First-principles data

When Mg2Mn3STe4 in No. 160 is calculated with r²SCAN (remark: not the ground state), the formation energy from the elements is -0.83 eV/atom.

We ran r²SCAN on CrNb3Se6 in No. 182 and found that its formation energy from the elements is -1.02 eV/atom.

In the lab, OsS2 (Pa-3) shows a formation enthalpy of -146.9 kJ/mol (cubic, 298 K). We ran PBE+D3 on pyrite-type osmium(IV) sulfide in No. 205 and found that its formation energy from the elements is -0.50 eV/atom.

We ran r²SCAN on GaN2Ti4Zn in No. 187 (superlattice period 1 + 1) and found that its formation energy from the elements is -1.25 eV/atom.